1. SrZrF6 (space group Cmme), substitutional tantalum on the zirconium site: r2SCAN with HSE06 band edges ε(+/0) − E_v 6.69 eV, E_c − ε(+/0) 2.03 eV, ε(0/-) − E_v 8.04 eV, E_c − ε(0/-) 0.68 eV
2. Ti5VIr6 (space group Immm): r2SCAN meta-GGA enthalpy of formation -0.92 eV per atom